First-principles data

Task: estimate the r2SCAN with HSE06 band edges result for the Sb_As defect in orthorhombic As2O5 (4a position, fractional coordinates 0.12, 0.65, 0.9, equilibrated with the crystal's decomposition phases).
Answer: ΔH_f (E_F = E_VBM + E_g/2) 0.24 eV

Task: estimate the r2SCAN+rVV10 with HSE06 band edges result for the Li_Ag defect in AgAuCl4 (space group C2/c, #15) (μ_i fixed by the host's decomposition phases).
Answer: ΔH_f (E_F = E_VBM + E_g/2) 0.09 eV

Task: estimate the r2SCAN+rVV10 with HSE06 band edges result for the Vac_Zr defect in Cs2Ac2ZrSe6 (space group C2/m, #12) (defect formation energy minimized over growth conditions) (remark: further charges may be stable).
Answer: ΔH_f (E_F = E_VBM + E_g/2) 3.71 eV

Q: What does r2SCAN with HSE06 band edges give for the Tm_Mg defect in MgSiAsP (space group I212121, #24) (defect formation energy minimized over growth conditions)?
A: The ΔH_f (E_F = E_VBM + E_g/2) is 1.60 eV.